Simulation summary

Task: estimate the PBEsol result for TiNbSi4 (space group F222).
Answer: volume of the conventional unit cell 338.1 Å³ and number of formula units Z 4